{"compound": "NbMoCo intermetallic", "space_group": "#10", "method": "PBEsol", "unit-cell volume (Z = 2) [Å³]": 85.79, "volume per atom [Å³]": 14.30}
{"compound": "Sn₈GePb₇", "space_group": "#81", "method": "PBEsol", "unit-cell volume (Z = 1) [Å³]": 588.8}
{"compound": "TiPSe", "space_group": "#71", "method": "PET-OMat-S (machine-learned potential)", "cell volume (Z = 4) [Å³]": 201.9}
{"compound": "BiScO₃ (bismuth scandium oxide)", "space_group": "#161", "method": "vdW-DF-C09", "volume of the conventional unit cell (hexagonal axes, 30 atoms) [Å³]": 405.3}
{"compound": "SnAg₂BaS₃Se", "space_group": "#1", "method": "r2SCAN", "unit cell volume [Å³]": 209.5, "number of formula units Z": 1, "volume per atom [Å³]": 26.19}
{"compound": "TiTa₂VC₄ (titanium tantalum vanadium carbide)", "space_group": "#160", "method": "r2SCAN", "unit cell volume (hexagonal axes) [Å³]": 249.3, "number of atoms in the cell": 24}
{"compound": "Sr₂Ga₂O₅ (strontium gallium oxide)", "space_group": "#61", "method": "HSE06", "unit cell volume (Z = 8) [Å³]": 1038}
{"compound": "Pt₂La₈Se₂TeS₃", "space_group": "#12", "method": "r2SCAN", "cell volume V (32 atoms) [Å³]": 901.1, "volume per atom [Å³]": 28.16}
{"compound": "chalcopyrite CdSiP₂", "method": "r2SCAN+D4", "cell volume (16 atoms) [Å³]": 336.2}
{"compound": "GaAlIn₂N₃Sb", "space_group": "#6", "method": "PBEsol", "conventional cell volume (Z = 1) [Å³]": 134.0}
{"compound": "Cu2ZnGeTe4", "space_group": "C2", "method": "MACE-MPA-0 (machine-learned potential)", "unit cell volume [Å³]": 453.7, "number of formula units Z": 2}
{"compound": "Sr₂Hf₃O₈ (strontium hafnium oxide)", "space_group": "#12", "method": "r2SCAN", "cell volume (26 atoms) [Å³]": 393.9}